{"compound": "tetragonal Ti₆Ga₂C", "space_group": "P4/mmm", "system": "-2% strain applied along the [001] axis", "method": "PET-MAD-S 1.6 (machine-learned potential)", "energy relative to the unstrained cell [meV/atom]": 1.933, "uniaxial stress, positive in tension [GPa]": -2.112}
{"compound": "tetragonal HfPd₈", "space_group": "I4/mmm", "system": "+3% strain applied along the [001] axis", "method": "PET-OMat-S (machine-learned potential)", "energy relative to the unstrained cell [meV/atom]": 3.556, "uniaxial stress, positive in tension [GPa]": 2.548}
{"compound": "monoclinic AlIn₃P₃Sb", "space_group": "Pm", "system": "+2.4% strain along the [100] axis, no transverse cell relaxation", "method": "DFT (LDA)", "energy relative to the unstrained cell [meV/atom]": 4.279, "uniaxial stress, positive in tension [GPa]": 2.175}
{"compound": "double perovskite NaLa₂TaO₆", "system": "biaxially strained by -1.6% in the (010) plane", "method": "DFT-PBEsol", "energy relative to the unstrained cell [meV/atom]": 3.693, "mean in-plane stress, positive in tension [GPa]": -2.769}
{"compound": "trigonal HfZrTiSe₆", "space_group": "P312", "system": "biaxially strained by +1.5% in the (0001) plane", "method": "r²SCAN+D3(BJ)", "energy relative to the unstrained cell [meV/atom]": 4.566, "mean in-plane stress, positive in tension [GPa]": 2.070}
{"compound": "orthorhombic CdZnTe₂", "space_group": "Pmm2", "system": "biaxially strained by +2% in the (001) plane", "method": "DFT-r2SCAN", "energy relative to the unstrained cell [meV/atom]": 3.915, "mean in-plane stress, positive in tension [GPa]": 0.966}
{"compound": "tetragonal SnGeSi₄", "space_group": "I-4m2", "system": "biaxially strained by -1.5% in the (001) plane", "method": "DFT-r2SCAN", "energy relative to the unstrained cell [meV/atom]": 5.009, "mean in-plane stress, positive in tension [GPa]": -2.356}
{"compound": "RuIn3", "space_group": "P42/mnm", "system": "-2.4% biaxial strain in the (110) plane", "method": "PET-OMat-S (machine-learned potential)", "energy relative to the unstrained cell [meV/atom]": 13.54, "mean in-plane stress, positive in tension [GPa]": -4.045}
{"compound": "tetragonal NaLiIn₂Te₄", "space_group": "I-4", "system": "+1.5% shear, axes [001] and [100]", "method": "DFT-PBEsol", "energy relative to the unstrained cell [meV/atom]": 0.260, "shear stress [GPa]": 0.159}
{"compound": "trigonal ZrTa₂Rh₉", "space_group": "P-3m1", "system": "-1% strain applied along the [11-20] axis", "method": "PET-OMat-S (machine-learned potential)", "energy relative to the unstrained cell [meV/atom]": 1.749, "uniaxial stress, positive in tension [GPa]": -3.820}
{"compound": "rhombohedral Ag₃AuSe₂", "space_group": "R32", "system": "-1% strain applied along the [11-20] axis", "method": "DFT-r2SCAN", "energy relative to the unstrained cell [meV/atom]": 0.157, "uniaxial stress, positive in tension [GPa]": -0.222}
{"compound": "rhombohedral Cd₂AuZn₃", "space_group": "R-3m", "system": "(0001)-plane biaxial strain: +2%, cell clamped out of plane", "method": "DFT-r2SCAN", "remark": "doubtful", "energy relative to the unstrained cell [meV/atom]": 6.493}
{"compound": "orthorhombic Sc₃InN₄", "space_group": "Pmmm", "system": "biaxially strained by -1.2% in the (010) plane", "method": "SCAN+rVV10", "energy relative to the unstrained cell [meV/atom]": 5.611, "mean in-plane stress, positive in tension [GPa]": -5.919}
{"compound": "cubic Mg₆GeO₈", "space_group": "Fm-3m", "system": "biaxially strained by -1.5% in the (001) plane", "method": "DFT-PBEsol", "energy relative to the unstrained cell [meV/atom]": 4.550, "mean in-plane stress, positive in tension [GPa]": -4.775}
{"compound": "rhombohedral Mg₂Cu₃SbO₆", "space_group": "R-3c", "system": "biaxially strained by -1.6% in the (10-10) plane", "method": "DFT-PBEsol", "energy relative to the unstrained cell [meV/atom]": 7.185, "mean in-plane stress, positive in tension [GPa]": -5.543}
{"compound": "trigonal AlSiCN", "space_group": "P3m1", "system": "biaxially strained by +1.5% in the (11-20) plane", "method": "PBEsol+D3(BJ)", "energy relative to the unstrained cell [meV/atom]": 6.828, "mean in-plane stress, positive in tension [GPa]": 6.932}
{"compound": "orthorhombic Zn₇S₃Te₄", "space_group": "Imm2", "system": "+1.5% shear, axes [001] and [100]", "method": "PET-OMat-S (machine-learned potential)", "energy relative to the unstrained cell [meV/atom]": 0.599, "shear stress [GPa]": 0.506}
{"compound": "monoclinic Cu₂Al₂SeS₃", "space_group": "C2", "system": "+2% strain applied along the [010] axis", "method": "DFT (LDA)", "energy relative to the unstrained cell [meV/atom]": 1.550, "uniaxial stress, positive in tension [GPa]": 1.374}
{"compound": "orthorhombic Al₃P₂As", "space_group": "Imm2", "system": "biaxially strained by -1.6% in the (001) plane", "method": "DFT-PBEsol", "energy relative to the unstrained cell [meV/atom]": 4.260, "mean in-plane stress, positive in tension [GPa]": -2.010}
{"compound": "cubic Rb₄ClBr₃", "space_group": "Pm-3m", "system": "-2.4% strain applied along the [110] axis", "method": "PET-MAD-S 1.6+D3(BJ) (machine-learned potential)", "energy relative to the unstrained cell [meV/atom]": 1.034, "uniaxial stress, positive in tension [GPa]": -0.345}
{"compound": "AlB2N3", "space_group": "I-4m2", "system": "+2.25% biaxial strain in the (110) plane", "method": "DFT-PBEsol", "energy relative to the unstrained cell [meV/atom]": 12.58, "mean in-plane stress, positive in tension [GPa]": 12.07}
{"compound": "KNa2ZnH5", "space_group": "Immm", "system": "-1.5% biaxial strain in the (001) plane, other dimensions held", "method": "DFT-PBEsol", "energy relative to the unstrained cell [meV/atom]": 1.449, "mean in-plane stress, positive in tension [GPa]": -1.259}
{"compound": "Cd3Zn4SSe6", "space_group": "Cm", "system": "+1.5% uniaxial strain along [010]", "method": "PET-OMat-S (machine-learned potential)", "energy relative to the unstrained cell [meV/atom]": 1.050, "uniaxial stress, positive in tension [GPa]": 0.861}
{"compound": "chalcopyrite zinc silicon arsenide", "system": "(110)-plane biaxial strain: -3.6%, cell clamped out of plane", "method": "DFT-PBEsol", "energy relative to the unstrained cell [meV/atom]": 35.22, "mean in-plane stress, positive in tension [GPa]": -7.746}
{"compound": "orthorhombic calcium orthostannate", "space_group": "Pbam", "system": "(010)-plane biaxial strain: +3%, cell clamped out of plane", "method": "MS-B86bl", "energy relative to the unstrained cell [meV/atom]": 17.73, "mean in-plane stress, positive in tension [GPa]": 7.065}
{"compound": "monoclinic Ag₂HgSiSe₃Te", "space_group": "Cm", "system": "biaxially strained by -1.5% in the (010) plane", "method": "DFT-PBEsol", "energy relative to the unstrained cell [meV/atom]": 2.686, "mean in-plane stress, positive in tension [GPa]": -1.068}
{"compound": "NbAs", "space_group": "I41md", "system": "+3.6% shear strain between [100] and [001]", "method": "revPBE0", "energy relative to the unstrained cell [meV/atom]": 4.608, "shear stress [GPa]": 3.261}
{"compound": "rhombohedral NiPt", "space_group": "R-3m", "system": "(10-10)-plane biaxial strain: +2.25%, cell clamped out of plane", "method": "CHGNet 0.3.0 (machine-learned potential)", "energy relative to the unstrained cell [meV/atom]": 15.91, "mean in-plane stress, positive in tension [GPa]": 7.750}
{"compound": "rhombohedral PoSe₂", "space_group": "R-3m", "system": "+2% strain applied along the [1-100] axis", "method": "rev-vdW-DF2", "energy relative to the unstrained cell [meV/atom]": 1.986, "uniaxial stress, positive in tension [GPa]": 1.103}
{"compound": "cubic TiS2", "space_group": "Fd-3m", "system": "-2.25% biaxial strain in the (110) plane, other dimensions held", "method": "DFT-PBEsol", "energy relative to the unstrained cell [meV/atom]": 8.015, "mean in-plane stress, positive in tension [GPa]": -3.265}
{"compound": "monoclinic Cu₄AlGa₂BS₈", "space_group": "C2", "system": "biaxially strained by -0.5% in the (001) plane", "method": "DFT-r2SCAN", "energy relative to the unstrained cell [meV/atom]": 0.528, "mean in-plane stress, positive in tension [GPa]": -0.907}
{"compound": "rhombohedral NaLaZr₂O₆", "space_group": "R3", "system": "-2.25% strain applied along the [1-100] axis", "method": "DFT-PBEsol", "energy relative to the unstrained cell [meV/atom]": 4.279, "uniaxial stress, positive in tension [GPa]": -4.361}